Computed values

Task: estimate the HSE06 result for rhombohedral HfSn(BO₃)₂ [R3̄].
Answer: clamped-ion dielectric permittivity ε(∞) 3.89, refractive index (RI) 1.97, optical birefringence 0.088, electronic zero-frequency reflectivity R(0) 0.107 and electronic polarizability volume 14.1 Å³ per formula unit

Q: What does r²SCAN give for Y3Al11 [Immm]?
A: The elastic constant C11 is 123 GPa, the elastic constant C12 is 57.3 GPa, the elastic constant C13 is 62.9 GPa, the elastic constant C22 is 133 GPa, the elastic constant C23 is 60.1 GPa and the elastic constant C33 is 116 GPa.

Q: What does r²SCAN give for a neutral Te vacancy in Hg2STe [I-42d] (32-atom cell, from the pure elements)?
A: The defect formation enthalpy ΔHf is 1.23 eV.

Task: estimate the HSE06 result for monoclinic TlSrTaS₄ [P2₁/m].
Answer: calculated direct band gap 3.35 eV, calculated energy gap including spin-orbit interaction 3.33 eV and calculated spin-orbit-corrected direct band-gap energy 3.33 eV

Q: What does r²SCAN give for orthorhombic Ca₃Pd₃Ga₈ [Immm]?
A: The elastic constant C44 is 44.4 GPa, the elastic constant C55 is 57.3 GPa and the elastic constant C66 is 41.4 GPa.

Q: What does HSE06 give for monoclinic K₂Ti₂O₅ [C2/m]?
A: The volume is 15.7 Å³/atom.

Task: estimate the mBEEF result for cubic HfIrSn [F4̄3m].
Answer: volume 20.5 Å³/atom

Task: estimate the r²SCAN result for tetragonal Ni₂Pd₃H [I4/mmm].
Answer: calculated Eg 0.00 eV

Task: estimate the HSE06 result for tetragonal SrFeNiP₂ [I4̄m2].
Answer: calculated Eg 0.00 eV

Q: What does PBEsol+DMFT give for monoclinic Li₃SbNi₂O₆ [C2/m]?
A: The maximum long-time d-shell magnetic moment in the paramagnetic phase is 1.879 μB and the max. d-shell μ_inst is 1.911 μB.

Q: What does r²SCAN give for an orthorhombic LaY₂TaO₇(011) slab [Cmcm] (outermost layer O, subsurface 2 O, from the bulk band edges)?
A: The surface electron affinity is 2.10 eV.

Q: What does HSE06 with spin–orbit coupling give for holes in LaAsP4 [P21/m]?
A: The thermopower at 900 K for a doping level of 1e+18 cm⁻³ is -86 uV/K, the thermopower at 900 K for a doping level of 1e+19 cm⁻³ is 402 uV/K, the thermopower at 900 K for a doping level of 1e+20 cm⁻³ is 322 uV/K and the thermopower at 900 K for a doping level of 1e+21 cm⁻³ is 131 uV/K.

Task: estimate the PBEsol result for rhombohedral Sr₃LaMgIn₃ [R3m].
Answer: volume 31.7 Å³/atom

Task: estimate the r²SCAN result for Nb3Rh [Pm-3n] (-1% uniaxial strain along [110]).
Answer: lowest zone-center optical phonon frequency (negative if imaginary) 108.8 cm^-1

Task: estimate the r²SCAN result for the (10-1) surface of Ca2PdCu [P21/m] (ending in Cu over Ca).
Answer: Cu surface-atom displacement along the outward normal, referenced to the slab center -0.20 Å

Q: What does r²SCAN give for orthorhombic NbPd₆Cu₅ [Cmmm]?
A: The unscreened free-carrier plasma energy ħω_p is 4.04 eV, the unscreened plasma energy (minimum over polarisation directions) is 3.15 eV, the plasmonic FOM (−Re ε/Im ε) at 633 nm is 0.12, the solar absorptance αs (opaque) is 36 %, the visible light transmittance of a 10 nm film is 13 % and the energy width ΔE of the hyperbolic window is 0.00 eV.

Task: estimate the HSE06 result for monoclinic CoCrO₄·H₂O [C2/c].
Answer: magnitude of the largest Co magnetic moment within atomic spheres 2.58 μB

Q: What does PET-OMAD-S (machine-learned potential) give for tetragonal Cs₂Na₂SeTe [P4mm]?
A: The volume is 35.8 Å³/atom.

Task: estimate the r²SCAN result for Y2NbRh5Ga2 [P4/mbm].
Answer: 4d-projected local density of states at the Fermi level per eV per yttrium atom 0.25, 4d-projected local density of states at the Fermi level per eV per niobium atom 0.41, 4d-projected local density of states at the Fermi level per eV per rhodium atom 0.37, 4s-projected local density of states at the Fermi level per eV per gallium atom 0.047 and 4p-projected local density of states at the Fermi level per eV per gallium atom 0.21

Q: What does HSE06 with spin–orbit coupling give for electrons in ZnTiF6 [R-3] (remark: The electrons are so heavy that they may hop rather than move in bands, which the calculation assumes)?
A: The maximum S²σ/τ at 300 K is 8.0 ×10¹⁰ W/(m K² s), the maximum S²σ/τ at 600 K is 5.4 ×10¹⁰ W/(m K² s) and the maximum S²σ/τ at 900 K is 3.8 ×10¹⁰ W/(m K² s).

Task: estimate the r²SCAN result for LaMnRuC2 [I-4m2] (remark: metallic, and in good metals electrons carry most of the heat).
Answer: B/G ratio 2.34, longitudinal acoustic velocity 5.51 km/s, shear wave velocity 2.87 km/s, Debye-averaged speed of sound 3.22 km/s, TD 398 K and minimal lattice thermal conductivity (k_min) 1.1 W/(m·K)

Q: What does r²SCAN give for monoclinic YbNbO₄ [C2/c]?
A: The magnetic moment per atom is 0.17 Bohr magnetons per atom.

Task: estimate the r²SCAN result for monoclinic La₃Y₂Rh₂ [C2/m].
Answer: volume 29.1 Å³/atom

Q: What does HSE06 give for monoclinic Cs₂Hg₃I₈·H₂O [Cm]?
A: The calculated direct band gap is 2.57 eV, the calculated energy gap including spin-orbit interaction is 2.24 eV and the calculated spin-orbit-corrected direct band-gap energy is 2.24 eV.